Computed values

Sc2InAl [P4/mmm] was studied in r2SCAN, where its unit cell volume equals 83.20 Å³ and its number of formula units Z equals 1.